Calculated properties

compound, functional, shortest film–substrate distance [Å], interface dipole potential [eV]
P63/mmc Tm(0001) on R-3m KSmS2(0001), r2SCAN+rVV10, 3.79, 1.18